Computed values

| Compound | Symmetry | Theory | Remark | Result |
|---|---|---|---|---|
| AlGaO<sub>3</sub> | Pm-3m | GGA-PBE | - | unit-cell volume 49.59 Å³; number of atoms in the cell 5 |
| InEu | P4/mmm | r²SCAN | - | unit-cell volume (Z = 1) 61.14 Å³ |
| Zr<sub>5</sub>CN<sub>4</sub> | R-3m | GGA-PBEsol | - | unit-cell volume (hexagonal axes) 359.4 Å³; number of atoms in the cell 30 |
| PdCo<sub>2</sub>Fe | P2/m | optB86b-vdW | - | unit-cell volume (4 atoms) 48.34 Å³ |
| half-Heusler MnCoSb | F-43m | GGA-PBEsol | - | unit-cell volume 188.0 Å³; number of atoms in the cell 12 |
| NiCo<sub>2</sub>Si<sub>6</sub> | Immm | LDA | - | unit-cell volume (18 atoms) 223.1 Å³ |
| HfZrN2 | P3m1 | GGA-PBEsol | - | unit-cell volume 139.0 Å³; number of formula units Z 3 |
| Li<sub>2</sub>MgSiSe<sub>4</sub> | I-42m | HSE06 | - | unit-cell volume 373.6 Å³; number of atoms in the cell 16 |
| Cd<sub>4</sub>RbP<sub>3</sub> | R-3m | r2SCANh | - | unit-cell volume (hexagonal axes) 607.4 Å³; number of formula units Z 3 |
| Zr<sub>3</sub>N | P6<sub>3</sub>22 | r2SCAN+SOC | - | unit-cell volume 146.5 Å³; number of atoms in the cell 8 |
| Mo2S3Se | P-3m1 | GFN1-xTB (tight binding) | doubtful: it relaxed to a cell whose proportions differ from the given one's by over 8% | unit-cell volume 222.1 Å³; number of formula units Z 2 |
| Pd<sub>2</sub>Pt<sub>2</sub>La<sub>4</sub>As<sub>3</sub>P | Pmm2 | SevenNet-l3i5 (machine-learned potential) | - | unit-cell volume 269.0 Å³; number of formula units Z 1 |
| In<sub>2</sub>YN<sub>3</sub> | P-3m1 | PET-MAD-S 1.6+D3(BJ) (machine-learned potential) | - | unit-cell volume 78.15 Å³; number of atoms in the cell 6; volume per atom 13.03 Å³ |
| rock-salt lanthanum monoarsenide | Fm-3m | PET-MAD-S 1.6 (machine-learned potential) | - | unit-cell volume 233.0 Å³; number of atoms in the cell 8 |
| GaCo<sub>2</sub>Ge | Fm-3m | r²SCAN | - | unit-cell volume 188.5 Å³; number of formula units Z 4 |
| AlNbWN<sub>3</sub> | P-62c | PET-OMAD-S (machine-learned potential) | - | unit-cell volume 127.4 Å³; number of atoms in the cell 12 |
| In<sub>4</sub>Sr<sub>3</sub>O<sub>9</sub> | R32 | SevenNet-l3i5 (machine-learned potential) | - | unit-cell volume (hexagonal axes) 731.1 Å³; number of formula units Z 3; volume per atom 15.23 Å³ |
| NaAcOsO6 | P312 | r²SCAN | - | unit-cell volume 134.4 Å³; number of atoms in the cell 9 |
| Bi<sub>2</sub>Mn<sub>2</sub>Ca | P-3m1 | SevenNet-0 (machine-learned potential) | not the ground state | unit-cell volume 142.6 Å³; number of formula units Z 1; volume per atom 28.53 Å³ |
| TiSiSb | P4/nmm | LDA | - | unit-cell volume 104.1 Å³; number of formula units Z 2 |
| AuPdLi<sub>2</sub> | Fm-3m | GGA-PBE | - | unit-cell volume 227.6 Å³; number of formula units Z 4 |
| NbCa<sub>2</sub>N<sub>3</sub> | C2/c | GGA-PBEsol | - | unit-cell volume 737.2 Å³; number of atoms in the cell 48; volume per atom 15.36 Å³ |
| AlLuB<sub>2</sub>O<sub>6</sub> | R-3 | WC | - | unit-cell volume (hexagonal axes) 284.1 Å³; number of atoms in the cell 30 |
| AuSe<sub>2</sub>Br<sub>6</sub> | P-1 | r2SCAN+D3(BJ) | - | unit-cell volume 278.5 Å³; number of formula units Z 1 |